DFT results

When Cu11Hg4Ge5Te20 (I-42m) is calculated with r²SCAN, the cell volume is 2252 Å³ and the number of atoms in the cell is 80.

When tetragonal ordered Mg0.5Zn0.5PbAs2 (I-4) is calculated with PBEsol, the conventional cell volume (16 atoms) is 441.9 Å³.

We ran SG4 on monoclinic ordered Cs0.5Rb0.5Cu2Cl2I (Pm) and found that its unit cell volume is 333.0 Å³ and its number of atoms in the cell is 12.

When monoclinic Gd2Ru3Fe3Si4 (P2/m) is calculated with PBEsol (remark: doubtful), the volume of the unit cell (12 atoms) is 177.1 Å³.

When cubic magnesium plumbide (Fm-3m) is calculated with PW91, the cell volume V is 327.5 Å³ and the number of atoms in the cell is 12.

We ran r²SCAN on La2Fe2Si2N (C2/m) and found that its volume of the conventional unit cell (Z = 2) is 254.5 Å³.

When monoclinic BaSnS3 (C2/m) is calculated with SevenNet-l3i5 (machine-learned potential), the unit cell volume is 536.4 Å³ and the number of formula units Z is 4.

We ran r²SCAN+SOC on cubic CaCuAgIn (F-43m) and found that its unit cell volume is 319.1 Å³ and its number of formula units Z is 4.

We ran r²SCAN on hexagonal Zr3Cu4Ga2 (P-62m) and found that its volume of the unit cell is 143.7 Å³ and its number of formula units Z is 1.

We ran r²SCAN on Mg2ZrO4 (C2/m) and found that its volume of the conventional unit cell (14 atoms) is 180.2 Å³.

We ran r²SCAN on Li2MnHfS4 (P2/m) and found that its conventional cell volume is 141.6 Å³ and its number of atoms in the cell is 8.

When cubic copper (Fm-3m) is calculated with optB88-vdW, the unit cell volume is 48.85 Å³ and the number of atoms in the cell is 4.

We ran PET-OMat-S (machine-learned potential) on Ni2PdCuIn2 (P-6m2) and found that its unit-cell volume (6 atoms) is 92.24 Å³.

We ran r²SCAN on Sb8Te9 (R-3m) and found that its unit-cell volume (hexagonal axes) is 1725 Å³ and its number of formula units Z is 3.

When AgO (Pm-3m) is calculated with PBE, the unit-cell volume (6 atoms) is 82.20 Å³.

We ran r²SCAN on orthorhombic Na4Cu2Hg2S5 (Fmm2) and found that its cell volume V (Z = 4) is 1100 Å³.

When WO3 (P4/nmm) is calculated with AM05, the conventional cell volume is 111.6 Å³ and the number of atoms in the cell is 8.

We ran r²SCAN on antiperovskite Sc3InN and found that its volume of the unit cell (5 atoms) is 88.40 Å³.

When monoclinic WSTe (Pm) is calculated with rev-vdW-DF2, the unit-cell volume (12 atoms) is 262.9 Å³.

We ran PET-OMat-S (machine-learned potential) on hexagonal Zn2Al2O5 (P63/mmc) and found that its volume of the unit cell is 189.9 Å³, its number of formula units Z is 2 and its volume per atom is 10.55 Å³.

When orthorhombic CaPbZr2O6 (Pmm2) is calculated with SevenNet-l3i5 (machine-learned potential), the unit cell volume (Z = 1) is 150.1 Å³.

We ran WC on AlB2-type YB2 (P6/mmm) and found that its unit cell volume is 35.45 Å³, its number of formula units Z is 1 and its volume per atom is 11.82 Å³.

When CuO (Cmce) is calculated with r²SCAN, the conventional cell volume (16 atoms) is 164.5 Å³ and the volume per atom is 10.28 Å³.

When triclinic Tb3AuO6 (P-1) is calculated with r²SCAN, the cell volume V (10 atoms) is 137.1 Å³.

We ran HSE06 on rhombohedral Bi6O6TeBr4 (R-3m) and found that its conventional cell volume (hexagonal axes, Z = 3) is 1213 Å³.

When ilmenite nickel titanate is calculated with PBEsol, the cell volume V (hexagonal axes, Z = 6) is 294.8 Å³.

When orthorhombic Ti2MoGe6 (C222) is calculated with HSE06, the unit cell volume (18 atoms) is 275.2 Å³.

When Mg2HgS3 (Cc) is calculated with r²SCAN, the cell volume V is 568.6 Å³ and the number of formula units Z is 4.

We ran PBE+U on orthorhombic Sr2La2Cr4O11 (Cmmm) and found that its unit cell volume (Z = 2) is 487.2 Å³ and its volume per atom is 12.82 Å³.

When MgCdMn2Te4 (R3m) is calculated with HSE12s (remark: not the ground state), the cell volume V (hexagonal axes) is 815.8 Å³, the number of formula units Z is 3 and the volume per atom is 33.99 Å³.

We ran r²SCAN on orthorhombic Be2ZnPo3 (Fdd2) and found that its volume of the conventional unit cell is 2616 Å³, its number of formula units Z is 16 and its volume per atom is 27.25 Å³.

We ran r²SCAN on hexagonal La8Ni8I3 (P-6m2) and found that its volume of the unit cell (Z = 1) is 517.4 Å³ and its volume per atom is 27.23 Å³.